Computed values

compound; space group; functional; remark; result
SrNiTeO₆; No. 149; r²SCAN+U with spin–orbit coupling; The holes are so heavy that they may hop rather than move in bands, which the calculation assumes; undoped Seebeck coefficient with scattering by density of states (900 K) -678 μV/K
ordered ZrSe₀.₅S₁.₅; No. 31; HSE06 with spin–orbit coupling; -; undoped Seebeck coefficient with scattering by density of states (900 K) 476 μV/K
YBiO₄; No. 14; r²SCAN with spin–orbit coupling; "The undoped crystal's own electrons and holes change the coefficient by 10 μV/K or more up to 10¹⁸ per cm³ at 900 K, and the second set's often at heavier doping and lower temperature too. Those values hang on the gap, and on giving electrons and holes the same relaxation time. r2SCAN usually makes a gap too narrow. HSE06 gives these bands a gap of 2.29 eV; The holes are so heavy that they may hop rather than move in bands, which the calculation assumes"; undoped Seebeck coefficient with scattering by density of states (900 K) -747 μV/K
half-Heusler ErAuSn; F-43m; r²SCAN with spin–orbit coupling; The undoped crystal's own electrons and holes change the coefficient by 10 μV/K or more up to 10²⁰ per cm³ at 300 K, up to 10²⁰ at 600 K and up to 10²⁰ at 900 K, and the second set's often at heavier doping and lower temperature too. Those values, of which some even have their sign reversed, hang on the overlap, and on giving electrons and holes the same relaxation time. r2SCAN can close a real gap. In the DFT code and without spin-orbit coupling, HSE06 gives these bands a gap of 0.20 eV; "undoped Seebeck coefficient with scattering by density of states (300 K) 39 μV/K; undoped Seebeck coefficient with scattering by density of states (600 K) 29 μV/K; undoped Seebeck coefficient with scattering by density of states (900 K) 19 μV/K"